Calculated properties

r²SCAN+U predicts that CaFeO3 (space group Imma, no. 74) has a plasma frequency of 2.90 eV, a rms Fermi velocity of 5.60 ×10⁵ m/s, a resistivity times mean free path of 34.9 ×10⁻¹⁶ Ω m², a lowest plasma frequency of 2.74 eV, a highest plasma frequency of 3.01 eV and a resistivity times mean free path along best axis of 33.0 ×10⁻¹⁶ Ω m².
r²SCAN predicts that ThCr2Si2-type BaRh2As2 has a plasma frequency of 4.07 eV, a rms Fermi velocity of 4.64 ×10⁵ m/s, a resistivity times mean free path of 14.7 ×10⁻¹⁶ Ω m², a lowest plasma frequency of 3.80 eV, a highest plasma frequency of 4.20 eV and a resistivity times mean free path along best axis of 13.7 ×10⁻¹⁶ Ω m².
r²SCAN gives CaAu3 (space group P63/mmc, no. 194) a plasma frequency of 6.07 eV, a rms Fermi velocity of 9.27 ×10⁵ m/s, a resistivity times mean free path of 13.2 ×10⁻¹⁶ Ω m², a lowest plasma frequency of 6.04 eV, a highest plasma frequency of 6.12 eV and a resistivity times mean free path along best axis of 13.0 ×10⁻¹⁶ Ω m².
r²SCAN gives Ba8IrPt2Ag (space group P2/m, no. 10) a plasma frequency of 1.59 eV, a rms Fermi velocity of 3.54 ×10⁵ m/s, a resistivity times mean free path of 72.2 ×10⁻¹⁶ Ω m², a lowest plasma frequency of 1.49 eV, a highest plasma frequency of 1.67 eV and a resistivity times mean free path along best axis of 63.5 ×10⁻¹⁶ Ω m².
r²SCAN predicts that Sc4CTe2Se (space group P2/m, no. 10) has a plasma frequency of 2.42 eV, a rms Fermi velocity of 3.45 ×10⁵ m/s, a resistivity times mean free path of 30.6 ×10⁻¹⁶ Ω m², a lowest plasma frequency of 1.72 eV, a highest plasma frequency of 2.81 eV and a resistivity times mean free path along best axis of 24.2 ×10⁻¹⁶ Ω m².
r²SCAN+rVV10 predicts that Y6Bi3As2Te (space group C2/m) has a plasma frequency of 2.91 eV, a rms Fermi velocity of 6.81 ×10⁵ m/s, a resistivity times mean free path of 40.5 ×10⁻¹⁶ Ω m², a lowest plasma frequency of 2.60 eV, a highest plasma frequency of 3.14 eV and a resistivity times mean free path along best axis of 35.3 ×10⁻¹⁶ Ω m².
r²SCAN+rVV10 gives Sr4ZnGa (space group P4/mmm) a plasma frequency of 2.99 eV, a rms Fermi velocity of 4.46 ×10⁵ m/s, a resistivity times mean free path of 27.5 ×10⁻¹⁶ Ω m², a lowest plasma frequency of 1.99 eV, a highest plasma frequency of 3.38 eV and a resistivity times mean free path along best axis of 22.3 ×10⁻¹⁶ Ω m².
r²SCAN gives ScMgGa2 (space group Cmcm, no. 63) a plasma frequency of 4.24 eV, a rms Fermi velocity of 5.84 ×10⁵ m/s, a resistivity times mean free path of 16.9 ×10⁻¹⁶ Ω m², a lowest plasma frequency of 4.03 eV, a highest plasma frequency of 4.50 eV and a resistivity times mean free path along best axis of 14.3 ×10⁻¹⁶ Ω m².
r²SCAN gives Nb6PdPt (space group I4/mmm) a plasma frequency of 4.27 eV, a rms Fermi velocity of 3.36 ×10⁵ m/s, a resistivity times mean free path of 10.5 ×10⁻¹⁶ Ω m², a lowest plasma frequency of 4.12 eV, a highest plasma frequency of 4.34 eV and a resistivity times mean free path along best axis of 9.88 ×10⁻¹⁶ Ω m².
r²SCAN gives V2Ru (space group I4/mmm) a plasma frequency of 5.72 eV, a rms Fermi velocity of 5.01 ×10⁵ m/s, a resistivity times mean free path of 8.24 ×10⁻¹⁶ Ω m², a lowest plasma frequency of 5.26 eV, a highest plasma frequency of 5.94 eV and a resistivity times mean free path along best axis of 7.74 ×10⁻¹⁶ Ω m².
r²SCAN gives MgZnAl (space group Imma, no. 74) a plasma frequency of 7.58 eV, a rms Fermi velocity of 10.5 ×10⁵ m/s, a resistivity times mean free path of 9.49 ×10⁻¹⁶ Ω m², a lowest plasma frequency of 7.00 eV, a highest plasma frequency of 8.49 eV and a resistivity times mean free path along best axis of 7.91 ×10⁻¹⁶ Ω m².
r²SCAN gives SrPt5Ga2 (space group Immm, no. 71) a plasma frequency of 4.59 eV, a rms Fermi velocity of 6.79 ×10⁵ m/s, a resistivity times mean free path of 17.0 ×10⁻¹⁶ Ω m², a lowest plasma frequency of 3.58 eV, a highest plasma frequency of 5.23 eV and a resistivity times mean free path along best axis of 13.5 ×10⁻¹⁶ Ω m².